DFT results

Zn$_{2}$Dy in Imma; DFT-r2SCAN; Dy RMS displacement per axis at 0 K: 0.036 Å; Zn RMS displacement per axis at 0 K: 0.046 Å
AlGa$_{3}$N$_{3}$As in Pm; PET-MAD-S 1.6 (machine-learned potential); min. optical phonon freq. at Γ (imag. as negative): 100.4 1/cm
(101)-oriented Fe$_{8}$Nb$_{3}$Zr surface in P-4m2; DFT-r2SCAN; surface energy γ: 2.60 J/m²
AlMg$_{2}$Sm$_{3}$ in P4/mmm; DFT-r2SCAN; elastic shear modulus: 28 GPa; Young's modulus (Y): 69 GPa
CrMnSb2O8 in Cmmm, neutral Mn-on-Sb antisite, 24-atom cell; M11 (remark: not the ground state); total magnetic moment per cell: 16 μ_B; maximum spin magnetic moment on a single atom: 4.052 μ_B
HgCdO2 in R-3m; DFT-r2SCAN; ΔE$_{f}$: -0.85 eV per atom
KNbO3 in Pm-3m; HSEsol; theoretical band gap: 2.85 eV
SrFI on MoTe2; r2SCAN+rVV10; interlayer adhesion energy: 11.8 meV/Å^2; d$_{interlayer}$: 3.92 Å; interfacial dipole: -0.0937 eV
Ag$_{4}$S$_{2}$F$_{3}$ in C2/c; DFT-r2SCAN; 46 component of the elastic stiffness tensor in Voigt notation: -4.0 GPa
Ni2HfTe3 in P21/m; r2SCAN+rVV10; volume: 23.8 Å3/atom
MnBa$_{2}$TeO$_{6}$ in Fm-3m; DFT-PBEsol (remark: not the ground state); theoretical band gap: 0.00 eV
Nb$_{7}$TaLi$_{8}$O$_{24}$ in R3, substitutional Bi on the Nb site; r2SCAN, against HSE06's band edges; donor ionization energy ΔE$_{D}$ from the conduction band edge: 4.25 eV; acceptor ionization energy: 2.82 eV; deepest defect energy level (above the VBM or below the CBM, whichever is closer): 2.21 eV; photon energy ħω_max at the maximum of the defect emission band: 1.93 eV; defect capture barrier E$_{b}$ (classical): 1.24 eV
NaFeSO$_{4}$F in C2/c; r2SCAN+U; maximum spin moment within an atomic sphere: 3.40 μ_B; energy difference E$_{non}$-AM − E$_{AM}$ between the most stable non-altermagnetic and altermagnetic orders: -0.6 meV per magnetic atom
Pb$_{4}$SSe$_{2}$Te in Imma, Imma atomic arrangement with 62% mixed pairs; PET-OMAD-S (machine-learned potential); ΔE$_{f}$: -0.46 eV per atom
Co$_{3}$CrZr$_{2}$ in R-3m; DFT-r2SCAN; volume dependence of the magnetic moment, ∂ln m/∂ln V: 2.14; hydrostatic bulk modulus: 139 GPa
titanium(III) fluoride in Cmmm; r2SCAN+U; energy above the convex hull: 19 meV per atom; theoretical density: 2.83 g/cm³ [experiment: TiF3 (R-3c): density 2.98 g/cm³]